Simulation summary

1. Y3ScO6 (Ia-3, cubic), Cl_{O} defect, Δμ at the growth limit of lowest defect ΔH_f: r2SCAN with HSE06 band edges E_form at the VBM (q = +1) -2.67 eV, E_form at the VBM (q = -1) 6.92 eV
2. PuSbO5 (C2/c): r²SCAN Pu-site μ_spin magnitude (incl. SOC) 2.50 Bohr magnetons